DFT results

We ran r²SCAN+rVV10 on Ni2SrBa3 (C2/m) and found that its mean Bader basin volume (Ba) is 47.8 Å³, its mean Bader basin volume (Sr) is 44.5 Å³ and its mean Bader basin volume (Ni) is 29.6 Å³.

When Al9Fe3Y2 (Cmcm) is calculated with r²SCAN, the nearest neighbours (Fe–Al) is 2.49 Å and the nearest neighbours (Y–Al) is 3.01 Å.

We ran r²SCAN on Ga2InAu6 (C2/c) and found that its resistivity times mean free path along worst axis is 17.4 ×10⁻¹⁶ Ω m².

When holes in ZnSb2F12 (P-1) is calculated with r²SCAN + SOC (remark: The holes are so heavy that they may hop rather than move in bands, which the calculation assumes), the Seebeck coefficient at 900 K (doping 1e+18 per cm³) is 915 μV/K, the Seebeck coefficient at 900 K (doping 1e+19 per cm³) is 716 μV/K, the Seebeck coefficient at 900 K (doping 1e+20 per cm³) is 518 μV/K and the Seebeck coefficient at 900 K (doping 1e+21 per cm³) is 320 μV/K.

We ran PET-OMAD-S+D3(BJ) (machine-learned potential) on PBr2 (P-1) and found that its volume is 26.8 Å³ per atom.

When Sn2Ir2SeS (Pc) (+1.2% biaxial strain in the (010) plane) is calculated with r²SCAN, the volume is 20.0 Å³ per atom.

We ran r²SCAN on ZrCeLiN3 (P21/m) and found that its field gradient Vzz (Li) is -0.26 ×10²¹ V/m², its field gradient's asymmetry (Li) is 0.21, its quadrupole coupling size (Li) is 0.248 MHz, its highest NQR line (Li) is 0.125 MHz, its field gradient Vzz (Ce) is 20.8 ×10²¹ V/m² and its field gradient's asymmetry (Ce) is 0.86.

When the ZrO2(−111) (baddeleyite structure)–Cu(111) interface is calculated with r²SCAN+rVV10 (remark: this method failed a lab check: a work of adhesion's change between two substrates), the work of separation is 0.970 J/m², the work of adhesion (at most twice the metal's surface energy) is 0.965 J/m² and the contact angle is 119 degrees. In the lab, Cu on ZrO2 shows a work of adhesion of 0.65 J/m² (liquid metal).

When Na2PdPb (C2/m) is calculated with r²SCAN, the colour CIELAB (L*) is 72, the colour CIELAB (a*) is 2, the colour CIELAB (b*) is 0.00 and the colour CIELAB (C*) is 2.

When AlFe3Mo2 (P4/mmm) is calculated with r²SCAN (remark: doubtful), the volume is 12.8 Å³ per atom.

We ran r²SCAN+rVV10 on HfCrSe4 (P2/m) and found that its magnetic moment is 0.40 μB per atom.

When a Li dopant on a Zn site in Zn2Ge2As3P (C2) is calculated with r²SCAN with HSE06 band edges, the transition level above valence band (0/-1) is 0.02 eV and the transition level below conduction band (0/-1) is 1.33 eV.

We ran DFT-LDA on Ta substituting for Ti in TiPtCu4 (F-43m) (1 in 4) (remark: doubtful: it includes the strain energy of another functional's geometry) and found that its substitution energy is 0.48 eV.

When Al2WTi3 (P-3m1) is calculated with GGA-PBEsol, the elastic constant C33 is 288.8 GPa, the elastic constant C44 is 71.35 GPa, the Poisson's ratio (Hill average) is 0.284, the longitudinal speed of sound in a polycrystal is 6.141 km/s, the transverse speed of sound in a polycrystal is 3.370 km/s and the elastic Debye temperature is 447.3 K.

We ran r²SCAN+rVV10 with HSE06 band edges on a Sr vacancy in AlSr3P3 (Cmce) (site 8f at 0 0.17 0.15, in the growth that favours it most) and found that its formation energy with Fermi level at valence band top (charge -1) is 3.37 eV and its formation energy with Fermi level at valence band top (charge -2) is 4.07 eV.

We ran r²SCAN+rVV10 shifted to the HSE06 gap on Tm2ErK3Se6 (C2/m) and found that its refractive index at 589 nm (perpendicular to the ab plane) is 2.30, its refractive index at 589 nm (along a) is 2.45 and its refractive index at 589 nm (along b) is 2.45.

We ran r²SCAN+rVV10 on WSn2O5 (P21/c) and found that its mean phonon frequency (Sn) is 123 cm-1, its mean phonon frequency (W) is 193 cm-1 and its mean phonon frequency (O) is 434 cm-1.

We ran r²SCAN on the 119Sn Mössbauer spectrum of Sn2BaGe2 (I4/mmm) and found that its isomer shift against CaSnO3 or SnO2 (Sn) is 2.56 mm/s, its quadrupole splitting (Sn) is 0.95 mm/s, its field gradient Vzz (Sn) is -11.5 ×10²¹ V/m² and its field gradient's asymmetry (Sn) is 0.00.

When tricalcium tungstate (Ca3WO6) (P21/c) is calculated with the Bethe-Salpeter equation (on r²SCAN's bands), the binding energy of the lowest singlet exciton by the Bethe-Salpeter equation is 1.508 eV, the height of the lowest singlet exciton above the lowest triplet is 410.4 meV, the separation of the lowest singlet from the first that isn't dark is 416 meV and the height of the first bright exciton above the lowest singlet is 420 meV.

When Zn2AgCu2 (P4/mbm) is calculated with r²SCAN, the resistivity times mean free path along worst axis is 12.5 ×10⁻¹⁶ Ω m².

We ran r²SCAN on In6IrO12 (R-3) and found that its formation energy is -1.59 eV per atom.

We ran r²SCAN on Mn5Ge2 (Ibam) (at 300 K) (remark: metallic, and in good metals electrons carry most of the heat; the lattice part leaves out scattering by electrons, so may be too high) and found that its lattice thermal conductivity is 3.8 W/(m K), its isotopically pure lattice thermal conductivity is 3.8 W/(m K), its lattice thermal conductivity in 100 nm grains is 3.1 W/(m K), its lattice thermal diffusivity is 1.4 mm²/s, its isochoric heat capacity is 2.68 MJ/(m³ K) and its heat capacity weighted anharmonic linewidth percent of frequency is 1.8.

We ran r²SCAN on Ga6Zr10N (P-31m) and found that its plasma energy is 2.5 eV, its root mean square Fermi speed is 0.22 ×10⁶ m/s, its coupling weighted logarithmic mean phonon energy is 13 meV, its coupling weighted root mean square phonon energy is 17 meV, its lambda times mean square phonon energy is 250 meV² and its phonon energy below which half of lambda lies is 13 meV.

When AlTeBr (P21/c) is calculated with r²SCAN+rVV10, the energy above hull is 9 meV/atom, the cohesive energy is 3.44 eV/atom, the density is 4.02 g/cm³ and the formation energy with spin-orbit coupling is -0.853 eV/atom.

We ran r²SCAN on AuRu2Y3 (P4/mmm) and found that its unscreened plasma energy of free electrons is 4.73 eV, its least unscreened plasma energy over polarisations is 3.85 eV, its lowest plasmon is 11.66 eV, its plasmonic quality −ε1/ε2 at 633 nm is 0.10, its sunlight absorbed by an opaque piece is 40 % and its daylight through a 10 nm film is 32 %.

We ran r²SCAN on FeRe5 (Cmmm) (on the lattice of Mn5Fe) (remark: doubtful: two programs disagree under PBEsol) and found that its mean distance to the nearest neighbour is 2.583 Å and its mean distance from the Re site to its 12 nearest neighbours is 2.644 Å.

We ran r²SCAN on Sn2Hf4CN (P-3m1) and found that its calculated band gap with spin-orbit coupling is 0.00 eV.

When CaCF (C2/m) is calculated with r²SCAN, the formation energy is -2.17 eV per atom.

When HgY2O4 (C2/m) is calculated with a fit to the RPA's screening (on r²SCAN's bands), the inverse range of the screening is 1.39 Å⁻¹.

We ran HSE06 + SOC on Pb3O4 (Pbam) and found that its undoped Seebeck coefficient (a, 900 K) is 241 μV/K and its undoped Seebeck coefficient (b, 900 K) is -232 μV/K.

When Be3SrO4 (P-62c) is calculated with r²SCAN, the rms displacement along one axis at 0 K (Sr) is 0.039 Å, the rms displacement along one axis at 0 K (Be) is 0.057 Å and the rms displacement along one axis at 0 K (O) is 0.055 Å.

When holes in Al2Ag2Te3Se (C2) is calculated with r²SCAN + SOC, the highest power factor over relaxation time (300 K) is 8.5 ×10¹⁰ W/(m K² s), the highest power factor over relaxation time (600 K) is 23 ×10¹⁰ W/(m K² s) and the highest power factor over relaxation time (900 K) is 33 ×10¹⁰ W/(m K² s).